Simulation summary

When ordered CdS0.125Se0.875 (Pm) is calculated with MACE-MPA-0 (machine-learned potential), the conventional cell volume (16 atoms) is 476.2 Å³.
We ran PET-OMat-S (machine-learned potential) on AuMnO2 (R-3m) and found that its conventional cell volume (hexagonal axes, Z = 3) is 158.8 Å³.
We ran r2SCAN+rVV10 on Ru2Cu (I4/mmm) and found that its conventional cell volume (6 atoms) is 77.44 Å³ and its volume per atom is 12.91 Å³.
When Na3AgBr4 (Pm-3m) is calculated with r2SCAN+D3(BJ), the conventional cell volume (Z = 1) is 199.5 Å³.